First-principles data

We ran r2SCAN+rVV10 with HSE06 band edges on a La_Tl center in TlLaGeSe₄ (Pbca, orthorhombic) (growth conditions giving the lowest defect formation energy) (remark: further charges may be stable) and found that its defect formation enthalpy with the Fermi energy at midgap is 1.44 eV.

When Zn on Rh's site in ZnRhF5 (C2/c) (in the growth that favours it most) is calculated with r2SCAN with HSE06 band edges (remark: further charges may be stable), the defect formation enthalpy with the Fermi energy at midgap is -0.56 eV.

We ran r2SCAN+rVV10 with HSE06 band edges on a Siᵢ center in Cu₂SiTe₃ (Cc, monoclinic) (growth conditions giving the lowest defect formation energy) and found that its defect formation enthalpy with the Fermi energy at midgap is 2.43 eV.

We ran r2SCAN with HSE06 band edges on an Al_Ga center in GaAl₃N₄ (Pm, monoclinic) (growth conditions giving the lowest defect formation energy) and found that its defect formation enthalpy with the Fermi energy at midgap is -0.10 eV.

We ran r2SCAN with HSE06 band edges on a Ce_Ba center in B8 BaO (growth conditions giving the lowest defect formation energy) (remark: further charges may be stable) and found that its defect formation enthalpy with the Fermi energy at midgap is -1.84 eV.

When Tl vacancy in TlSbP2Se6 (P21) (in the growth that favours it most) is calculated with r2SCAN+rVV10 with HSE06 band edges (remark: further charges may be stable), the defect formation enthalpy with the Fermi energy at midgap is 0.05 eV.

We ran r2SCAN with HSE06 band edges on a S_In center in AgInS₂ (R3̄m, rhombohedral) (growth conditions giving the lowest defect formation energy) (remark: further charges may be stable) and found that its defect formation enthalpy with the Fermi energy at midgap is 1.20 eV.

When N on O's site in Sr6Sc2Al4O15 (C2) (site 4c at 0.24 0.3 0.23, in the growth that favours it most) is calculated with r2SCAN with HSE06 band edges, the defect formation enthalpy with the Fermi energy at midgap is 1.64 eV.

When a P_Si center in Cu₃Ga₃SiSe₈ (P4̄, tetragonal) (growth conditions giving the lowest defect formation energy) is calculated with r2SCAN with HSE06 band edges, the defect formation enthalpy with the Fermi energy at midgap is 0.80 eV.

We ran r2SCAN with HSE06 band edges on a F_O center in Li₂TaNbO₆ (R3, rhombohedral) (Wyckoff site 9b, x = 0.05, y = 0.34, z = 0.78, growth conditions minimizing the defect formation energy) (remark: further charges may be stable) and found that its defect formation enthalpy with the Fermi energy at midgap is -0.84 eV.

When interstitial N in antiperovskite Ca3BiN (Pm-3m) (in the growth that favours it most) is calculated with r2SCAN with HSE06 band edges, the defect formation enthalpy with the Fermi energy at midgap is 2.21 eV.

We ran r2SCAN with HSE06 band edges on O vacancy in Hf3ZrO8 (I-42m) (site 8i at 0.25 0.25 0.35, in the growth that favours it most) (remark: further charges may be stable) and found that its defect formation enthalpy with the Fermi energy at midgap is -1.92 eV.

We ran r2SCAN+rVV10 with HSE06 band edges on B vacancy in C2H9BKN (P21/c) (in equilibrium with the phases into which the crystal would decompose) and found that its defect formation enthalpy with the Fermi energy at midgap is 1.02 eV.

When a Te_Sb center in Na₂AuSb (Cmcm, orthorhombic) (growth conditions giving the lowest defect formation energy) is calculated with r2SCAN+rVV10 with HSE06 band edges (remark: further charges may be stable), the defect formation enthalpy with the Fermi energy at midgap is 0.46 eV.

We ran r2SCAN with HSE06 band edges on a V_S center in AgTaS₃ (Cmcm, orthorhombic) (8f position, fractional coordinates 0, 0.33, 0.57, synthesis conditions most favouring the defect) (remark: further charges may be stable) and found that its defect formation enthalpy with the Fermi energy at midgap is 0.85 eV.

We ran r2SCAN with HSE06 band edges on a N_O center in Sr₂Ca(BO₃)₂ (R3̄m, rhombohedral) (growth conditions giving the lowest defect formation energy) (remark: The perfect crystal gains by a distortion that a defect or a carrier set off in another calculation, so it is probably unstable at 0 K, and these numbers are for the undistorted form) and found that its defect formation enthalpy with the Fermi energy at midgap is 2.06 eV.

We ran r2SCAN with HSE06 band edges on a V_S center in Zn₂TeS (Cm, monoclinic) (2a site (0.92, 0, 0.28), most favorable growth conditions for the defect) (remark: further charges may be stable) and found that its defect formation enthalpy with the Fermi energy at midgap is 1.86 eV.

We ran r2SCAN with HSE06 band edges on a Tm_Ca center in gittinsite (CaZrSi₂O₇) (growth conditions giving the lowest defect formation energy) (remark: further charges may be stable) and found that its defect formation enthalpy with the Fermi energy at midgap is -0.77 eV.

We ran r2SCAN with HSE06 band edges on O on As's site in BeSiAsP (I212121) (in the growth that favours it most) and found that its defect formation enthalpy with the Fermi energy at midgap is 3.17 eV.

We ran r2SCAN+rVV10 with HSE06 band edges on a Mg_Ga center in wurtzite GaSb (P6₃mc, hexagonal) (growth conditions giving the lowest defect formation energy) and found that its defect formation enthalpy with the Fermi energy at midgap is 0.26 eV.

We ran r2SCAN with HSE06 band edges on a Cl_O center in orthorhombic CaZrO₃ (Pnma, orthorhombic) (4c position, (x, y, z) = (0.46, 0.25, 0.61), growth chemical potentials minimizing the defect's E_form) (remark: further charges may be stable) and found that its defect formation enthalpy with the Fermi energy at midgap is 0.38 eV.

When a Ta_Nd center in double perovskite Sr₂NdTaO₆ (growth conditions giving the lowest defect formation energy) is calculated with r2SCAN with HSE06 band edges, the defect formation enthalpy with the Fermi energy at midgap is -2.23 eV.

We ran r2SCAN with HSE06 band edges on a V_O center in Ag₃In(AsO₄)₂ (C2/m, monoclinic) (Wyckoff position 4i (0.24, 0, 0.1), chemical potentials set by the decomposition products) (remark: further charges may be stable; The perfect crystal gains by a distortion that a defect or a carrier set off in another calculation, so it is probably unstable at 0 K, and these numbers are for the undistorted form) and found that its defect formation enthalpy with the Fermi energy at midgap is 0.73 eV.

When a Hᵢ center in Cd₄Te₂SeS (I4̄2m, tetragonal) (growth conditions giving the lowest defect formation energy) is calculated with r2SCAN+rVV10 with HSE06 band edges (remark: further charges may be stable), the defect formation enthalpy with the Fermi energy at midgap is 1.20 eV.